DFT results

Cu2Mg11O13 (C2/m); r²SCAN; E_above_hull 29 meV per atom; cohesive energy per atom 5.05 eV/atom; mass density 4.11 g/cm3
AcBiCd2O6 (R3); r²SCAN; E_above_hull 38 meV per atom; cohesive energy per atom 4.26 eV/atom; mass density 8.25 g/cm3; formation enthalpy with spin-orbit coupling -1.717 eV/atom
RaPtCm2O5 (P4/mbm); r²SCAN; E_above_hull 0.0 meV per atom; cohesive energy per atom 5.96 eV/atom; mass density 12.1 g/cm3; net magnetic moment 0.00 μB per formula unit; formation enthalpy with spin-orbit coupling -2.732 eV/atom
CsK4AgP2 (#194); r2SCAN+rVV10; E_above_hull 8 meV per atom; cohesive energy per atom 2.23 eV/atom; mass density 2.84 g/cm3
RbThTcN4 (#11); r²SCAN; E_above_hull 35 meV per atom; cohesive energy per atom 5.38 eV/atom; mass density 5.61 g/cm3; formation enthalpy with spin-orbit coupling -0.796 eV/atom
LiTlI4 (#82); r2SCAN+rVV10; E_above_hull 49 meV per atom; cohesive energy per atom 2.29 eV/atom; mass density 4.99 g/cm3; formation enthalpy with spin-orbit coupling -0.655 eV/atom
Ba3Fe2NpO9 (P-3m1); r2SCAN+U; E_above_hull 0.0 meV per atom; mass density 7.19 g/cm3; formation enthalpy with spin-orbit coupling -2.844 eV/atom
C4H14ClErO9 (#15); r2SCAN+rVV10 (remark: 4f levels left out); E_above_hull 39 meV per atom; mass density 2.54 g/cm3
Na3ScI4Br2 (#5); r2SCAN+rVV10; E_above_hull 25 meV per atom; cohesive energy per atom 3.21 eV/atom; mass density 3.84 g/cm3; formation enthalpy with spin-orbit coupling -1.559 eV/atom
RbAgIrF6 (#5); r²SCAN; E_above_hull 27 meV per atom; cohesive energy per atom 3.71 eV/atom; mass density 4.78 g/cm3; formation enthalpy with spin-orbit coupling -1.957 eV/atom
C7H8N2O3 (#62); r2SCAN+rVV10; E_above_hull 372 meV per atom; cohesive energy per atom 4.73 eV/atom; mass density 1.61 g/cm3
K2In2RuO6 (#12); r²SCAN; E_above_hull 32 meV per atom; cohesive energy per atom 4.34 eV/atom; mass density 5.07 g/cm3
Ag3Zr2F14 (#2); r²SCAN; E_above_hull 25 meV per atom; cohesive energy per atom 4.43 eV/atom; mass density 4.53 g/cm3
K2RhTe3O12 (#166); r²SCAN; E_above_hull 0.0 meV per atom; cohesive energy per atom 3.91 eV/atom; mass density 4.91 g/cm3; formation enthalpy with spin-orbit coupling -1.234 eV/atom
TlZnScF6 (Imma); r²SCAN; E_above_hull 27 meV per atom; cohesive energy per atom 4.61 eV/atom; mass density 4.72 g/cm3; formation enthalpy with spin-orbit coupling -3.157 eV/atom
GaSe2 (#2); r2SCAN+rVV10; E_above_hull 99 meV per atom; cohesive energy per atom 3.29 eV/atom; mass density 4.93 g/cm3
HgTeO3 (#2); r²SCAN; E_above_hull 12 meV per atom; cohesive energy per atom 3.08 eV/atom; mass density 7.86 g/cm3; formation enthalpy with spin-orbit coupling -0.810 eV/atom [experiment: HgTeO3 (phase not stated): density 7.66 g/cm³, formation enthalpy -441.62 kJ/mol]
Na3Fe2S4 (#62); r²SCAN; E_above_hull 8 meV per atom; cohesive energy per atom 3.75 eV/atom; mass density 2.75 g/cm3 [experiment: density 2.71 g/cm³ (X-ray density, X-ray diffraction)]
K2Yb2BiSb (#99); r2SCAN+rVV10; E_above_hull 26 meV per atom; cohesive energy per atom 2.79 eV/atom; mass density 5.47 g/cm3; formation enthalpy with spin-orbit coupling -0.818 eV/atom
Sb2O2(CO3) (#8); r2SCAN+rVV10; E_above_hull 57 meV per atom; cohesive energy per atom 4.82 eV/atom; mass density 4.94 g/cm3; formation enthalpy with spin-orbit coupling -1.372 eV/atom
C8H4B2S6 (#14); r2SCAN+rVV10; E_above_hull 234 meV per atom; cohesive energy per atom 5.07 eV/atom; mass density 1.77 g/cm3
KTlSb2O4 (C2); r²SCAN; E_above_hull 20 meV per atom; cohesive energy per atom 3.83 eV/atom; mass density 5.59 g/cm3; formation enthalpy with spin-orbit coupling -1.380 eV/atom
CsH2AsO3S (Cm); r²SCAN; E_above_hull 43 meV per atom; cohesive energy per atom 3.73 eV/atom; mass density 3.34 g/cm3
Rb2MnNp3S8 (#160); r2SCAN+rVV10; E_above_hull 78 meV per atom; cohesive energy per atom 4.81 eV/atom; mass density 4.52 g/cm3; formation enthalpy with spin-orbit coupling -1.630 eV/atom